[r²SCAN+U+rVV10] beta-titanium(III) chloride [P6₃/mcm, no. 193]: electron density of states mass = 20 m_e, effective density of conduction states at 300 K = 2.3e+21 per cm³, distance to the next conduction band of its spin = 0.00 eV, hole mass = 2.5 m_e, hole density of states mass = 9.1 m_e, effective density of valence states at 300 K = 6.9e+20 per cm³
[r2SCAN] LaAgO2 [R-3m]: electron density of states mass = 0.82 m_e, effective density of conduction states at 300 K = 1.9e+19 per cm³, distance to the next conduction band = 1.93 eV, hole mass = 3.7 m_e, hole density of states mass = 18 m_e, effective density of valence states at 300 K = 1.9e+21 per cm³
[r2SCAN] VCr₄CuSe₈ [F-43m, no. 216]: electron density of states mass = 2.2 m_e, effective density of conduction states at 300 K = 8.3e+19 per cm³, distance to the next conduction band of its spin = 0.09 eV, distance to the conduction bottom of the other spin = 0.95 eV, hole mass = 0.56 m_e, hole density of states mass = 2.7 m_e
[r²SCAN+rVV10] C₂₀H₂₀AgF₆N₄P [I-4, no. 82]: electron density of states mass = 3.6 m_e, effective density of conduction states at 300 K = 1.7e+20 per cm³, distance to the next conduction band = 0.01 eV, hole density of states mass = 24 m_e, effective density of valence states at 300 K = 2.9e+21 per cm³, distance to the next valence band = 0.72 eV